Calculated properties

TiMoN in P3m1 by PET-OMat-S (machine-learned potential) → volume 12.3 Å³ per atom
Ag2PdBr2Cl4 in Pnnm, no. 58 by r2SCAN meta-GGA → net moment 0.00 μB per atom
alpha-CaF2 by r2SCAN+rVV10 → calculated band gap 7.97 eV [experiment: band gap = 11.92 eV]
Y3SnBr5 in C2/m, no. 12 by r2SCAN+rVV10 → mass that the first step gives off as Br 6.8 %
LiGaSi2O6 in Aea2 by r2SCAN meta-GGA → density 2.92 g/cm³, energy above competing phases 27 meV/atom, cohesive energy 5.78 eV/atom
La2Cd7Sn2Bi9 in Cm, no spin by r2SCAN meta-GGA → energy of formation -0.18 eV per atom
PtHfTe in P4/nmm, no. 129 by r2SCAN meta-GGA → volume 21.4 Å³ per atom
ζ-Fe2N-type W2C (101) surface by r2SCAN meta-GGA → work function 4.43 eV [experiment: W2C (phase not stated): work function = 4.58 eV (thermionic emission)]
TlLuSe2 in R-3m, no. 166 by HSEsol → energy of formation -1.50 eV per atom
KFeO2 in I-42d, no. 122 by r2SCAN+U → mean linear thermal expansion at 300 K in the full quasi-harmonic approximation by r2SCAN+U 13.6 10⁻⁶/K, share of the positive part of the expansion at 300 K that modes with a negative Grüneisen parameter cancel, by r2SCAN+U 9 %
SrNi2AlO6 in P-1, no. 2 by r2SCAN meta-GGA → volume 12.1 Å³ per atom
Fe4BeP in I422, no. 97, double counting: fixed, kelvin: 600 by PBEsol+DMFT at 600 K with a fixed double counting → magnetic ions' share of the states at the poorer edge of the gap by DMFT, taken as 0 if there is no gap or a wide band sets it 0.0 %
YScAlN3 in P3m1, no. 156 by GGA-PBEsol → lowest optical phonon at the zone centre (negative if imaginary) 146.6 cm⁻¹
NaSr2As in R-3m, no. 166 by HSE06 hybrid DFT → energy of formation -0.71 eV per atom
K in Fm-3m, no. 225 by r2SCAN meta-GGA → resistivity at 300 K 3.3 μΩ cm [experiment: K (Im-3m): resistivity = 7.14 μΩ cm (298 K)]
CsLa5H5S4 in R3m, no. 160 by r2SCAN meta-GGA → energy of formation -1.54 eV per atom
RuZn6 in Fm-3m by r2SCAN meta-GGA → calculated band gap 0.00 eV
L10 PtZn in P4/mmm, no. 123 by phonons alone in PBEsol, at 300 K, with spin-orbit coupling → phonon-limited resistivity at 300 K, with spin-orbit coupling 3.55 μΩ cm, mean free path of electrons at 300 K, with spin-orbit coupling 33.4 nm
NaNi2O3 in P2/m, no. 10 by r2SCAN+U → density 5.51 g/cm³, energy above competing phases 124 meV/atom, states at Fermi level 0.39 per eV per atom
Au2S in Pn-3m, +1% biaxial strain in the (001) plane by PW91 → energy relative to the unstrained cell 0.341 meV/atom, mean in-plane stress, positive in tension 0.229 GPa
NaPdN in P4/mmm, no. 123 by r2SCAN+rVV10 → net moment 0.00 μB per atom
ZnGeP2S6 in R3, no. 146 by r2SCAN+D4 → volume 22.2 Å³ per atom
ZrPdSb in Pnma, no. 62 by r2SCAN meta-GGA → net moment 0.00 μB per atom
zinc-blende BP in F-43m, no. 216, +2.4% biaxial strain in the (001) plane by r2SCAN meta-GGA → mean electron mass 0.30 electron masses [experiment: unstrained BP (zincblende, F-43m): electron mass = 0.67 m_e (300 K)]
TiTa7 in I4/mmm, wavelength: 633, thickness: 10 by r2SCAN meta-GGA → least plasma energy over polarisations 5.09 eV, reflectance at 633 nm 57 %, plasmonic quality −ε1/ε2 at 633 nm 0.74, lightness L* 69, redness a* 13, yellowness b* -1
antifluorite Mg2Si, -2.4% uniaxial strain along [111] by GGA-PBEsol → lowest optical phonon at the zone centre (negative if imaginary) 261.3 cm⁻¹
Mo3SnTe8 in Pm, no. 6, two-dimensional crystal, 1 layer by PBE+D3(BJ) → cleavage energy 0.58 J/m²
Cs3Zr4Se8 in R3m, no. 160 by r2SCAN+rVV10 → spin polarisation of the current, negative for the minority spin 0.0 %, root-mean-square Fermi velocity 4.84 10⁵ m/s, lowest plasma frequency of any direction 0.18 eV, resistivity times mean free path 28.6 10⁻¹⁶ Ω m², resistivity times mean free path, along the best axis 19.1 10⁻¹⁶ Ω m², highest plasma frequency of any direction 3.58 eV
Al2SbP in P-4m2, no. 115 by GGA-PBE → shear modulus (Hill average) 36.51 GPa, Young's modulus (Hill average) 91.77 GPa, highest zone-centre vibration of the computed cell 372.7 cm⁻¹, energy of mixing from AlSb and AlP in the F-43m structure 74.38 meV/atom, Poisson's ratio (Hill average) 0.257, longitudinal speed of sound in a polycrystal 5.714 km/s
ZnAl2S4 in Pc, no. 7 by DD-RSH-CAM with spin-orbit coupling → calculated band gap 5.23 eV [experiment: ZnAl2S4 (layered hexagonal): band gap = 4.36 eV]
RbLiSiF6 in P-31c by r2SCAN meta-GGA → density 2.97 g/cm³, energy above competing phases 17 meV/atom, cohesive energy 4.75 eV/atom
HfMoN in P3m1, no. 156 by PET-OMat-S (machine-learned potential) (remark: without LO-TO splitting) → top optical phonon 538 cm⁻¹